formula & symmetry & theory & remark & result \\
\hline
Ru$_{2}$LaNaO$_{6}$ & Imm2 & GGA-PBEsol & another spin order may be lower & total magnetic moment per formula unit 2.44 μB \\
PtFe$_{3}$Sc$_{2}$ & P6$_{3}$/mmc & r²SCAN & - & magnetic moment 6.5 μB per formula unit \\
Cs2NaTlF6 & Fm-3m & optB86b-vdW & - & total magnetic moment 0.00 μB per formula unit \\
ScTaS4 & C2 & r²SCAN & - & magnetic moment per formula unit 0.00 μB \\
Ga$_{2}$Ti$_{4}$Zr & Cmmm & r²SCAN & - & net magnetic moment 0.00 μB/formula unit \\
NiY$_{3}$ & Pnma & r²SCAN & - & magnetic moment 0.7 μB/formula unit \\
Ru$_{2}$NaP$_{2}$ & I4/mmm & r²SCAN & - & total spin moment 0.00 μB per formula unit \\
AlFe$_{2}$B$_{2}$ MAB phase & - & r²SCAN & - & net moment 2.99 μB/formula unit \\
TiGeO4 & Cmmm & HSE & - & magnetic moment 0.00 μB per formula unit \\
ZnFeZr$_{2}$ & Fm$\bar{3}$m & GGA-PBEsol & - & magnetic moment 0.43 μB per formula unit \\
Ga$_{2}$CoMg & P2$_{1}$/c & GGA-PBEsol & - & total magnetic moment 0.00 μB per formula unit \\
CoNi2Cu & P4mm & DFT-LDA & another spin order may be lower & total magnetic moment per formula unit 2.56 μB \\
Ti3Sn2O10 & Cmm2 & HSE & - & total magnetic moment per formula unit 0.00 μB \\
Ti$_{3}$Cr$_{2}$GeO$_{11}$ & P$\bar{1}$ & r2SCAN+U & - & magnetic moment per formula unit 0.00 μB \\
CdMg$_{2}$S$_{3}$ & P$\bar{3}$m1 & r2SCANh & - & magnetic moment 0.00 μB per formula unit \\
Pt$_{45}$Sc$_{13}$Y$_{6}$ & R3m & r²SCAN & the magnetic order is undecided & total spin moment per formula unit 0.80 μB \\
FeCo$_{2}$CSn & P4/mmm & GGA-PBE & doubtful; another spin order may be lower & net moment 2.39 μB/formula unit \\
IrNaF$_{6}$ & R$\bar{3}$m & HSE & another spin order may be lower & total spin moment 2.0 μB/formula unit \\
Na$_{2}$SrO$_{4}$ & C2/m & HSE & - & magnetic moment per formula unit 0.00 μB \\
Bi$_{2}$Ni$_{2}$Pr & P4/nmm & r²SCAN & 4f moments left out & net moment per formula unit 0.00 μB \\
OsCrBa$_{2}$O$_{6}$ & P6$_{3}$mc & r²SCAN & - & total spin moment per formula unit 0.00 μB \\
Pb2ScOsO6 & C2/m & r²SCAN & - & magnetic moment 0.00 μB/formula unit \\
MnOs & Pm-3m & r²SCAN & - & magnetic moment 3.03 μB per formula unit \\
Hg$_{3}$Gd & Pm$\bar{3}$m & r²SCAN & - & total magnetic moment 0.00 μB/formula unit \\
NaNiTc2O6 & C2/m & r2SCAN+U & - & total magnetic moment 0.00 μB/formula unit \\
FePtB2 & Imma & GGA-PBE & another spin order may be lower & total magnetic moment 0.68 μB per formula unit \\
Li2AgPO4 & Pmn21 & HSE & - & magnetic moment 0.00 μB/formula unit \\
Ga$_{2}$BaSb$_{2}$ & Pnma & HSE06+D3 & - & magnetic moment 0.00 μB per formula unit \\
Ga$_{3}$MnZr$_{5}$ & P6$_{3}$/mcm & r²SCAN & - & net magnetic moment 0.00 μB per formula unit \\
GaLa$_{3}$ & Pm$\bar{3}$m & GGA-PBE & - & magnetic moment 0.00 μB per formula unit \\
ScMn$_{2}$Ba$_{4}$SbO$_{10}$F & I4$_{1}$md & r²SCAN & - & total magnetic moment per formula unit 0.00 μ_B \\
Zn5SeS4 & I-4 & r2SCAN+rVV10 & - & net magnetic moment 0.00 μB per formula unit \\